Compound	Space group	Functional	Result
Cu2GaBS4	I-4	r²SCAN	cell volume V (16 atoms) 260.0 Å³
Ru3P4	P-1	r²SCAN+rVV10	unit cell volume (Z = 3) 292.7 Å³
Mo3Se2Br2	P-1	r²SCAN+rVV10	cell volume 316.1 Å³; number of formula units Z 2
NaCl-type stannous sulfide	-	GGA-PBE	volume of the conventional unit cell (Z = 4) 199.5 Å³
TiAl	P-6m2	DFT-LDA	cell volume V 31.55 Å³; number of atoms in the cell 2
CuGaSi2As4	I-42m	r²SCAN	volume of the conventional unit cell (16 atoms) 336.6 Å³
Y2BeGe2	P4/mbm	r²SCAN	unit cell volume 201.9 Å³; number of atoms in the cell 10
VMnCo2	Fm-3m	r²SCAN	volume of the unit cell 189.9 Å³; number of formula units Z 4
C15 HfCo2	Fd-3m	DFT-LDA	cell volume V (Z = 8) 300.7 Å³
Zr2BTe	R-3m	WC	volume of the conventional unit cell (hexagonal axes) 230.1 Å³; number of formula units Z 3
TiMoPt6	P4/mmm	PET-OMat-S (machine-learned potential)	cell volume (8 atoms) 124.0 Å³
cubic gallium mononitride	-	revTPSS	cell volume (8 atoms) 92.46 Å³